Computed values

AlTi₃ (I4/mmm, tetragonal) by r²SCAN → net moment 0.00 μB per formula unit
PtPdSe₂ (Pmmm, orthorhombic) by vdW-DF-cx → net moment 0.00 μB per formula unit
Mg2Pt5 (Ibam) by r²SCAN → net moment 0.00 μB per formula unit
CoHfLaSi (Amm2, orthorhombic) by r²SCAN → net moment 1.63 μB per formula unit
Al2TeO6 (P321) by HSE → net moment 0.00 μB per formula unit
NiCo₂B₃ (Cmcm, orthorhombic) by r²SCAN (remark: the magnetic order is undecided) → net moment 0.00 μB per formula unit
PrPd4Ag (F-43m) by r²SCAN (remark: 4f moments left out) → net moment 0.00 μB per formula unit
NiCu₂SrF₈ (P2/m, monoclinic) by HSE (remark: not the ground state) → net moment 4.00 μB per formula unit
BeSiN₂ (P2₁2₁2₁, orthorhombic) by HSE → net moment 0.00 μB per formula unit
Mo₂HgO₇ (Cmc2₁, orthorhombic) by r2SCAN+D4 → net moment 0.00 μB per formula unit
VNbNa₂O₆ (R3, rhombohedral) by GGA-PBEsol → net moment 0.00 μB per formula unit
Ni2SiO4 (Imma) by r2SCAN+U (remark: the magnetic order is undecided) → net moment 0.00 μB per formula unit
BeAgLiSiS₄ (I4̄, tetragonal) by r2SCANh → net moment 0.00 μB per formula unit
ZrNbC2 (R-3m) by GGA-PBEsol → net moment 0.00 μB per formula unit
Ti₉GeS₁₆ (C2/m, monoclinic) by r²SCAN → net moment 0.00 μB per formula unit
Ga₂MoTi₃ (P3̄m1, trigonal) by r²SCAN → net moment 0.00 μB per formula unit